Computed values

When the SnWO4(110)/SnO2(100) interface, coincidence cell 3 is calculated with r2SCAN+rVV10 with HSE06 band edges, the VBO (film relative to the substrate) is 2.11 eV and the CBO (film relative to the substrate) is 1.03 eV.
When LaPd6Sn4 (P-6m2) is calculated with DFT (r2SCAN), the mean atoms-in-molecules (AIM) charge on La is 1.56 e, the mean atoms-in-molecules (AIM) charge on Pd is -0.53 e and the mean atoms-in-molecules (AIM) charge on Sn is 0.41 e.
When ErSi on 6H-SiC(000-1) is calculated with r2SCAN with HSE06 band edges (remark: this method failed its lab check; 4f levels left out), the Schottky barrier to the conduction band is 1.95 eV and the Schottky barrier to the valence band is 0.96 eV.
We ran r2SCAN, against HSE06's band edges on arsenic on the molybdenum site (AsMo) in K2Mo6O24SrTh2 (P-1) and found that its donor level below the CBM is 2.45 eV, its acceptor ionisation energy (E_A − E_V) is 1.57 eV and its depth of the defect's deepest level from the nearer band edge is 1.57 eV.
We ran DFT (r2SCAN) on Ce4O10Th (I4/m) and found that its C16 is 33.2 GPa.
We ran WC on AgIn5 (P4/mmm) and found that its D(E) averaged from about 0.2 eV below to about 0.2 eV above E_F is 0.440 states/eV per atom.
We ran r2SCAN+U on MnVO4·H2O (C2/c) and found that its electron band mass is 1.50 m₀.
We ran DFT (PBEsol) on CuFeNi4 (Pmmm) and found that its magnetization M is 0.77 μ_B/atom.